Sr2Ca7Mg2 (C2/m, #12) by r²SCAN => Vzz(Sr) -1.83 ×10²¹ V/m², η of the EFG at Sr 0.88, magnitude of CQ(Sr) 13.5 MHz, maximum strontium nuclear quadrupole resonance (NQR) frequency 2.10 MHz, Vzz(Mg) -0.25 ×10²¹ V/m², η of the EFG at Mg 0.50
Ag2PdGeSe4 (I-4) by r²SCAN+rVV10 => Vzz(Ge) -0.26 ×10²¹ V/m², η of the EFG at Ge 0.00, magnitude of CQ(Ge) 1.24 MHz, maximum germanium nuclear quadrupole resonance (NQR) frequency 0.207 MHz, Vzz(Se) 23.7 ×10²¹ V/m², η of the EFG at Se 0.33
ScAsS(102) (Pnma, #62), terminated by As over S, from the bulk band edges by HSE06 => conduction band minimum below the vacuum level 5.5 eV
AlB2-type MnB2 (P6/mmm, #191) by r²SCAN+D3 => m_spin(Mn) 2.85 μB; vs measured: ordered moment 2.6 μB (for Mn, 77 K)